Simulation summary

orthorhombic monostrontium ruthenate (SrRuO₃) (space group Imma, orthorhombic) was studied in DFT-r2SCAN, where its unit cell volume equals 242.7 Å³ and its number of formula units Z equals 4.